Q: What does r2SCAN with HSE06 band edges give for an oxygen-on-fluorine substitution (OF) in alpha-calcium pentafluoroaluminate (at (0, 0.06, 0.25), Wyckoff 4e, for the growth condition that minimizes the defect's E_f)?
A: The formation energy (charge +1, Fermi level at VBM) is 0.46 eV, the formation energy (charge 0, Fermi level at VBM) is 1.64 eV and the formation energy (charge -1, Fermi level at VBM) is 5.72 eV.

Task: estimate the r2SCAN+rVV10 result for K2NaHgCl5 [Cmc21].
Answer: E_f -1.75 eV atom⁻¹

Task: estimate the r2SCAN result for ScIrGa5 [No. 123].
Answer: ε_1 at 633 nm 0.63 and imaginary part of the dielectric function at 633 nm 21

Task: estimate the r2SCAN+rVV10 result for Cmcm Fe3Al2Si4(010) on F-43m CdS(110) (remark: this method failed a lab check: work of separation).
Answer: work of separation (WoS) 1.61 J/m²

Task: estimate the HSE06 result for CsUNb2O8 [No. 164].
Answer: computed band gap E_g 3.75 eV

Q: What does PBE give for CaB6 [Pm-3m]?
A: The c33 is 433 GPa, the c44 is 40.8 GPa and the c66 is 40.8 GPa.

Q: What does r2SCAN give for Pd4TlSb2As [Imm2]?
A: The electric field gradient (EFG) V_zz at arsenic nuclei is -3.75 ×10²¹ V/m², the quadrupole asymmetry parameter for arsenic is 0.02, the unsigned quadrupole coupling constant (QCC) of As is 28.2 MHz and the highest nuclear quadrupole resonance frequency of arsenic is 14.1 MHz.

Q: What does r2SCAN give for vanadium digermanide [No. 140]?
A: The ħω_p (intraband, unscreened) is 3.61 eV, the lowest of the three principal unscreened plasma energies is 3.55 eV, the first (lowest) plasmon energy is 18.35 eV, the α_s (opaque sample) is 43 %, the daylight transmittance of a 10 nm film is 17 % and the energy width ΔE of the hyperbolic window is 0.00 eV.

Task: estimate the an estimate of Ce³⁺'s light (r2SCAN+U ΔSCF and a learned potential's force constants, scaled to measurement) result for Li2BaSrGa2N4 [No. 14].
Answer: estimated E_em (Ce³⁺, 5d→4f) 1.92 eV

Q: What does PBEsol give for W [Fd-3m] (+2.25% biaxial strain in the (001) plane)?
A: The average DOS within approximately ±0.2 eV of the Fermi level is 1.219 states/eV per atom, the elastic strain energy is 7.844 meV per atom and the average in-plane stress (σ_xx + σ_yy)/2 (tensile > 0) is 4.083 GPa.

Q: What does r2SCAN+rVV10 give for an Al(111)/InAs(110) stack?
A: The smallest cross-interface atomic separation is 2.52 angstrom and the dipole potential step across the interface is -0.241 eV.

Task: estimate the r2SCAN result for FeNiCu2 [No. 119].
Answer: average DOS within approximately ±0.2 eV of the Fermi level 0.639 states/eV per atom, Fermi-surface average of v_F 3.280 10⁵ m/s, spin polarization near E_F -56.36 % and largest atomic spin magnetic moment 3.209 μ_B